Simulation summary

trigonal IrPtCo2Cu2 [P3m1, #156]; SevenNet-l3i5 (machine-learned potential); unit cell volume (12 atoms): 153.4 Å³; volume per atom: 12.78 Å³
tetragonal BaSrHfSnO6 [P4/n, #85]; PBE; unit cell volume: 285.1 Å³; number of formula units Z: 2; volume per atom: 14.25 Å³
pyrite-type OsS2 [Pa-3, #205]; PET-OMat-S (machine-learned potential); unit cell volume (Z = 4): 181.8 Å³
tetragonal Zr2VAu [P4/mmm, #123]; MACE-MPA-0 (machine-learned potential); unit cell volume (4 atoms): 76.84 Å³